Simulation summary

Within DFT-r2SCAN, PtZnAs (F4̄3m) (at the lattice parameters of MgPtAs) (remark: without LO-TO splitting) is found to have a top zone-centre optical mode of 137 cm⁻¹.

Co₂NiSiGe (P6̄m2) (at 12 GPa) was studied in DFT-PBEsol, where its ab-plane electron-phonon resistivity at 300 K equals 10.74 μΩ cm, its c-axis electron-phonon resistivity at 300 K equals 19.53 μΩ cm, its electron-phonon coupling constant λ equals 0.195 and its electron MFP at 300 K equals 8.922 nm.

WNa₃O₄Cl (P4/nmm) was studied in DFT-HSE06, where its computed band gap equals 6.27 eV.

AlZnCaSr (Amm2) was studied in DFT-r2SCAN, where its C11 equals 92.4 GPa, its C12 equals 7.1 GPa, its C13 equals 13.1 GPa, its C22 equals 53.1 GPa, its C23 equals 27.7 GPa and its C33 equals 51.4 GPa.